Calculated properties

MnFeBO4 (Pnma) by HSE06 → unit-cell volume 265.4 Å³, number of atoms in the cell 28
La3TiAl2O9 (P4/mmm) by PBEsol → volume of the unit cell (Z = 1) 168.6 Å³, volume per atom 11.24 Å³
La2TeI2 (R-3m) by r2SCAN+rVV10 → cell volume V (hexagonal axes, 15 atoms) 578.5 Å³
AgInS2 (R-3m) by HSEsol → unit cell volume (hexagonal axes, 12 atoms) 231.2 Å³, volume per atom 19.27 Å³
WMoRh2 (Cmmm) by LDA → volume of the unit cell 112.8 Å³, number of atoms in the cell 8
Fe6CoGe (R-3m) by r²SCAN → volume of the conventional unit cell (hexagonal axes, Z = 3) 282.7 Å³
KIrP (Cmce) by r2SCAN+rVV10 → cell volume V (Z = 8) 592.1 Å³
ZrFeNiSi2 (I-4m2) by r2SCAN+rVV10 → cell volume V 133.9 Å³, number of formula units Z 2, volume per atom 13.39 Å³
AgBiRuO4 (P1) by r2SCAN+rVV10 → volume of the unit cell (Z = 9) 827.8 Å³
AgCuS (Pnma) by PBEsol → cell volume V (Z = 4) 203.9 Å³
PtMoSe2Te2 (Pm) by r2SCAN+rVV10 → cell volume V (6 atoms) 144.1 Å³
MnV2 (I4_1/amd) by PBEsol → cell volume (Z = 4) 152.2 Å³, volume per atom 12.68 Å³
CsNi3Sn3 (Pmmn) by PBE → unit-cell volume 295.1 Å³, number of formula units Z 2, volume per atom 21.08 Å³
Nb3SnS5Se3 (P3m1) by rev-vdW-DF2 → volume of the unit cell 253.2 Å³, number of formula units Z 1
ferroelectric LiNbO3 by LDA → cell volume (hexagonal axes) 307.1 Å³, number of atoms in the cell 30
Sr2AlSi2 (I4/mmm) by PBEsol → unit-cell volume (10 atoms) 278.5 Å³
LiAlO2 (Aem2) by MACE-MPA-0 (machine-learned potential) → unit cell volume 340.4 Å³, number of formula units Z 8
PdNiSi2 (Pmn2_1) by PBEsol → unit cell volume (8 atoms) 106.0 Å³
CoTh2N3 (Immm) by r²SCAN → cell volume 169.1 Å³, number of formula units Z 2
GeSiAs2 (Cm) by r2SCAN+rVV10 → volume of the conventional unit cell 559.0 Å³, number of formula units Z 6, volume per atom 23.29 Å³
hcp Hf (P6_3/mmc) by optB86b-vdW → cell volume V (2 atoms) 43.68 Å³, volume per atom 21.84 Å³
CaSn2Bi2 (R-3m) by PBEsol → unit cell volume (hexagonal axes, Z = 3) 471.7 Å³, volume per atom 31.45 Å³
HfPtSiP (P4/nmm) by PBEsol → unit cell volume 125.2 Å³, number of formula units Z 2
La12Fe6Ge (Im-3) by r²SCAN → cell volume (Z = 2) 1072 Å³
Ca2Ta3N6 (C2/m) by r²SCAN → unit cell volume (22 atoms) 283.4 Å³, volume per atom 12.88 Å³
CuPdN2 (I-42d) by r²SCAN → unit-cell volume (16 atoms) 188.1 Å³
W2RhAg (I4/mmm) by HSE06 → volume of the unit cell (8 atoms) 121.7 Å³
InGaP2 (Cmmm) by r²SCAN → cell volume V 386.7 Å³, number of formula units Z 4
M'-YTaO4 (P2/c) by PET-MAD-S 1.6 (machine-learned potential) → volume of the unit cell 147.1 Å³, number of atoms in the cell 12
BaCaMg4P4 (Cmmm) by PET-OMAD-S (machine-learned potential) → conventional cell volume (20 atoms) 444.1 Å³, volume per atom 22.21 Å³
Sn2Ge2Se3Te3 (Cm) by PBE → volume of the conventional unit cell 573.2 Å³, number of formula units Z 2, volume per atom 28.66 Å³
AuSb4Te7 (P-3m1) by r2SCAN+D4 → unit-cell volume 374.6 Å³, number of atoms in the cell 12